Computed values

Compound, Symmetry, System, Functional, Remark, Result
YHfRuAg, "P4mm, #99", -, DFT (r2SCAN), -, ΔHf -0.41 eV atom⁻¹
Cd4Zn7CoMo12O48, "C2, #5", -, hybrid DFT (HSE06), -, ΔHf -1.79 eV atom⁻¹
rock-salt LuSe, Fm-3m, "(111) surface, ending in half a plane of Se over Lu", DFT (r2SCAN), -, E_vac − EF 4.36 eV
Mg2VN3, "Cmc2_1, #36", "Li_{Mg} center, in the growth regime where the defect forms most readily", r2SCAN with HSE06 band edges, further charges may be stable, "formation energy (charge 0, Fermi level at VBM) 2.53 eV; formation energy (charge -1, Fermi level at VBM) 2.97 eV"
Sr2RhAs, Amm2, -, r2SCAN+rVV10, -, volume-normalized absorption cross section of a small nanosphere in water (400–700 nm) 20 μm²/μm³; volume-normalized absorption cross section of a small nanosphere in water (700–1350 nm) 3.2 μm²/μm³
Ti2AlC(0001) (P6_3/mmc) grown on K2PtS2(011) (Immm), -, -, r2SCAN+rVV10, -, shortest film–substrate distance 2.33 Å; interface dipole (ID) 3.23 eV
CuGaTeS, "I2_12_12_1, #24", -, HSEsol, -, calculated VBM–CBM gap 1.36 eV
ordered Sn0.75Ge0.25O2, "Pmmm, #47", -, hybrid DFT (HSE06), -, lowest ω_opt(Γ) (< 0 if imaginary) 90.58 cm^-1
brannerite-type CdV2O6, C2/m, interstitial V, r2SCAN with HSE06 band edges, further charges may be stable, number of singly occupied orbitals in the +5 charge state 0.00; number of singly occupied orbitals in the +4 charge state 1; number of singly occupied orbitals in the +1 charge state 4
KTl2F7, "Cmmm, #65", -, DFT (r2SCAN), -, E_above_hull 26 meV/atom; cohesion energy 3.36 eV atom⁻¹; crystallographic density Dx 5.85 g/cc; SOC-corrected formation energy -2.214 eV atom⁻¹
YZr2F11, "Ibam, #72", -, DFT (r2SCAN), -, VB1–VB2 splitting 0.00 eV
BaRh2Bi2, "Fddd, #70", -, r2SCAN+rVV10, -, Im ε_inter at ħω = 3 eV 8.7; Im ε_inter at ħω = 5 eV 8.3
SrP3, "C2/m, #12", conduction electrons, r2SCAN with spin–orbit coupling, "The undoped crystal's own electrons and holes change the coefficient by 10 μV/K or more up to 10¹⁸ per cm³ at 600 K and up to 10¹⁹ at 900 K, and the second set's often at heavier doping and lower temperature too. Those values hang on the gap, and on giving electrons and holes the same relaxation time. r2SCAN usually makes a gap too narrow. HSE06 gives these bands a gap of 0.96 eV", thermoelectric power at 600 K and a carrier density of 1e+18 cm⁻³ -478 μV K⁻¹; thermoelectric power at 600 K and a carrier density of 1e+19 cm⁻³ -358 μV K⁻¹; thermoelectric power at 600 K and a carrier density of 1e+20 cm⁻³ -184 μV K⁻¹; thermoelectric power at 600 K and a carrier density of 1e+21 cm⁻³ -53 μV K⁻¹
Ca2RhAl3, "R-3m, #166", "La_{Ca} center, on 1 of 8 sublattice sites", DFT (r2SCAN), -, DOS near EF (about ±0.4 eV) 0.488 states/eV per atom
Ba3MnNb2O9, P-3m1, -, r2SCAN+U, -, slope of Eg versus pressure -59.2 meV/GPa; calculated dE_g/d ln V 8.43 eV; calculated V(∂Eg^dir/∂V) 8.46 eV; logarithmic volume derivative of the magnetic moment 0.08; bulk modulus under hydrostatic loading 142 GPa
stannite copper cadmium germanium selenide, -, "(101) surface, outermost layer a half layer of Cd, subsurface Se", DFT (r2SCAN), -, azimuthally averaged tensile surface stress -0.3 N/m
amorphous Si0.84P0.11B0.05O2.03, -, -, DFT (r2SCAN), a learned potential made the glass, ε(0) 3.737
O-terminated diamond(110) contacted by Sr, -, -, DFT (r2SCAN), -, specific interface energy γi -1.25 J/m²
ErNiP, "P6_3/mmc, #194", -, DFT (r2SCAN), -, room-temperature resistivity 28.0 μΩ cm
CuSiF6·4H2O, "P2_1/c, #14", -, r2SCAN+rVV10 shifted to the HSE06 gap, -, energy at which direct absorption first reaches 1 per micrometre 6.23 eV; calculated absorption edge offset above Eg 1.12 eV; energy at which direct absorption first reaches 10 per micrometre 7.29 eV; α_direct at λ = 589 nm 0.00 per μm; ideal solar cell efficiency for a 0.5 μm thick absorber with direct absorption only 0.0 %
Y4AuTeSe2, "P2/m, #10", -, r2SCAN+rVV10, -, unscreened Drude ħω_p 3.01 eV; minimum unscreened plasma energy over polarizations 2.48 eV; first (lowest) plasmon energy 15.27 eV; total solar absorptance of an opaque surface 54 %; visible light transmission (VLT) through a 10 nm film 49 %; width of the hyperbolic region 0.00 eV
c-Zr3N4, I-43d, at 300 K, DFT (r2SCAN), -, kL (no isotope scattering) 7.9 W m-1 K-1; isochoric volumetric heat capacity 2.82 MJ/(m³ K); Cv-weighted anharmonic phonon linewidth as % of frequency 1.5; force from third-order IFCs as % of that from second-order IFCs at classical thermal displacements 10
ZrGeO4, I41md, -, hybrid DFT (HSE06), -, lowest ω_opt(Γ) (< 0 if imaginary) 57.04 cm^-1
ordered Pt3Al0.5Ga0.5, "Fm-3m, #225", superlattice period 1 + 1, DFT (r2SCAN), -, ΔHf -0.59 eV atom⁻¹